First-principles data

DFT (PBEsol) gives CaPdAgGa [R3m] a unit cell volume (hexagonal axes, 12 atoms) of 244.0 Å³.
DFT (PBEsol) gives Hf2V2C3 [C2/m] a conventional cell volume of 166.9 Å³, a number of formula units Z of 2 and a volume per atom of 11.92 Å³.
DFT (PBEsol) predicts that AlGaSb2 [P3m1] has a cell volume V (4 atoms) of 115.7 Å³.
r²SCAN+rVV10 predicts that Be(NH3)2F2 [P21/c] has a cell volume (Z = 4) of 325.2 Å³.
DFT (PBEsol) predicts that LaLuO3 (lanthanum lutetium oxide) [P-6m2] has a volume of the conventional unit cell of 98.20 Å³ and a number of formula units Z of 1.
DFT (PBEsol) predicts that In2YSi2 [I4/mmm] has a cell volume V of 219.8 Å³ and a number of atoms in the cell of 10.
AM05 predicts that SnGeTe [P4/nmm] has a cell volume (Z = 2) of 156.7 Å³.
DFT (r2SCAN) predicts that CaAg10Al2 [Fmmm] has a unit cell volume (Z = 4) of 956.3 Å³.